DFT results

Compound & Symmetry & Method & Result \\
\hline
ReNaN2F & P4/mmm & PBEsol & volume of the conventional unit cell 60.75 Å³; number of atoms in the cell 5 \\
Ca3SeC3 & P-6m2 & r²SCAN & cell volume V 133.7 Å³; number of formula units Z 1; volume per atom 19.09 Å³ \\
GaYN2 & R-3m & PBEsol & cell volume (hexagonal axes) 141.6 Å³; number of formula units Z 3 \\
Ba3In(BO3)3 & R-3 & r²SCAN & volume of the unit cell (hexagonal axes) 1330 Å³; number of formula units Z 6 \\
GaRb5Br6 & C2/m & r²SCAN+rVV10 & unit cell volume (24 atoms) 919.7 Å³; volume per atom 38.32 Å³ \\
Cu3Sb & I4/mmm & PET-OMat-S (machine-learned potential) & volume of the conventional unit cell 118.3 Å³; number of atoms in the cell 8 \\
BiTeF & R-3m & r²SCAN & cell volume V (hexagonal axes, Z = 6) 477.1 Å³ \\
Mo3Ti3C4 & P3m1 & HSE06 & unit cell volume 120.8 Å³; number of atoms in the cell 10; volume per atom 12.08 Å³ \\
ZrIr3B & Pm-3m & PET-OMat-S (machine-learned potential) & unit cell volume (5 atoms) 72.70 Å³ \\
InLaPo2 & Amm2 & PBEsol & unit cell volume (8 atoms) 256.8 Å³; volume per atom 32.09 Å³ \\
CuS & P-3m1 & r²SCAN+rVV10 & unit-cell volume (Z = 4) 132.7 Å³ \\
Hf3Ba4S10 & I4/mmm & r²SCAN & volume of the unit cell (Z = 2) 884.3 Å³ \\